| crystal | symmetry | theory | computed band gap Eg [eV] |
|---|---|---|---|
| Bi2Li3S6Sc | C2/m | r²SCAN | 2.10 |
| AgAsCl6Cs | C2 | HSE06 | 0.00 |